RbBaScSi$_3$O$_9$ in P2$_1$/c, No. 14, Si-site Al (Al$_\text{Si}$), on the 4e position, fractional coordinates 0.25, 0.75, 0.82 by HSE06 (remark: further charges may be stable) -> (0/-) thermodynamic transition level above the valence band edge 1.21 eV, (0/-) thermodynamic transition level below the conduction band edge 5.30 eV
Bi$_2$GeS$_4$ in R$\bar{3}$m, No. 166, S vacancy (V$_\text{S}$), direct coordinates 0 0 0.13, Wyckoff symbol 6c by DD-RSH-CAM (remark: further charges may be stable; By its imaginary polar vibration the perfect crystal would distort at 0 K, and these numbers are for the undistorted form) -> (2+/+) thermodynamic transition level above the valence band edge 1.07 eV, (2+/+) thermodynamic transition level below the conduction band edge 0.00 eV, (+/0) thermodynamic transition level above the valence band edge 1.07 eV, (+/0) thermodynamic transition level below the conduction band edge 0.00 eV